Calculated properties

calcium aluminum selenide Ca$_2$Al$_2$Se$_5$ in P$\bar{3}$m1
functional: LDA
volume of the conventional unit cell: 221.7 Å³
number of formula units Z: 1
volume per atom: 24.64 Å³

delafossite silver indium oxide
functional: r²SCAN
volume of the unit cell (hexagonal axes, Z = 3): 177.0 Å³
volume per atom: 14.75 Å³

indium telluride In$_3$Te in Imm2
functional: GGA-PBEsol
conventional cell volume: 223.8 Å³
number of atoms in the cell: 8
volume per atom: 27.97 Å³

scandium indium nitride ScInN$_2$ in R$\bar{3}$m
functional: GGA-PBE
volume of the unit cell (hexagonal axes): 148.0 Å³
number of formula units Z: 3
volume per atom: 12.33 Å³

SrPbSiS$_4$ in P2$_1$/m
functional: r2SCAN+rVV10
unit cell volume: 337.1 Å³
number of formula units Z: 2

W$_6$GeSi$_2$ in P$\bar{6}$2m
functional: HSEsol
conventional cell volume (9 atoms): 130.7 Å³

titanium platinum nickel silicide TiPtNi$_2$Si$_8$ in Cmmm
functional: GGA-PBEsol
volume of the conventional unit cell: 348.0 Å³
number of formula units Z: 2

Ni-Rh-Pt compound Ni$_2$Rh$_3$Pt$_3$ in Im$\bar{3}$m
functional: r²SCAN
volume of the conventional unit cell: 438.4 Å³
number of formula units Z: 4

Mn-Co-Ni compound Mn$_2$CoNi in P2/m
functional: MEAM (force field)
cell volume: 46.39 Å³
number of atoms in the cell: 4

monoclinic tricobalt tetraselenide
functional: r2SCAN+rVV10
cell volume V (Z = 2): 232.0 Å³

SnZnO2 in P4mm
functional: optB88-vdW
unit cell volume (Z = 1): 69.59 Å³

Na3Ag3As2 in R-3m
functional: MACE-MPA-0 (machine-learned potential)
unit cell volume (hexagonal axes, 24 atoms): 572.4 Å³

HgCd$_4$ZnTe$_2$Se$_4$ in P1
functional: r2SCAN+rVV10
cell volume (12 atoms): 351.7 Å³
volume per atom: 29.31 Å³

titanium aluminum nitride Ti$_3$AlN in Cmcm
functional: r²SCAN
cell volume V (20 atoms): 276.4 Å³

plutonium magnesium chromium hydride PuMg$_2$CrH$_8$ in P$\bar{3}$m1
functional: r²SCAN
unit-cell volume: 108.5 Å³
number of formula units Z: 1
volume per atom: 9.040 Å³

cubic dimagnesium germanide
functional: PET-MAD (a learned potential that was trained on r2SCAN), at its own relaxed structure and not DFT's
conventional cell volume (12 atoms): 258.1 Å³

C8H6N2O2Se4 in P-1
functional: rVV10
volume of the unit cell (Z = 1): 286.3 Å³
volume per atom: 13.01 Å³

SrCaFeGeO$_6$ in I$\bar{4}$m2
functional: PET-OMat-S (machine-learned potential)
unit cell volume (Z = 2): 233.0 Å³
volume per atom: 11.65 Å³

silver copper aluminum selenide AgCuAl$_2$Se$_4$ in I$\bar{4}$2m
functional: HSE
unit cell volume (16 atoms): 371.7 Å³
volume per atom: 23.23 Å³

GaAl$_3$SbAs$_3$ in P3m1
functional: LDA
volume of the conventional unit cell (8 atoms): 191.2 Å³

Au2Cu3 in R-3m
functional: GGA-PBEsol
conventional cell volume (hexagonal axes): 209.6 Å³
number of formula units Z: 3

sodium cobalt zinc hydride NaCoZnH$_6$ in P312
functional: r²SCAN
unit-cell volume: 81.63 Å³
number of formula units Z: 1
volume per atom: 9.070 Å³

Zr-Nb-Mo-Co compound Zr$_{18}$Nb$_5$Mo$_3$Co$_2$ in P$\bar{6}$m2
functional: r²SCAN
volume of the conventional unit cell: 578.8 Å³
number of formula units Z: 1
volume per atom: 20.67 Å³

ReSn₄ in I4/mmm, #139
functional: optPBE-vdW
cell volume (10 atoms): 260.1 Å³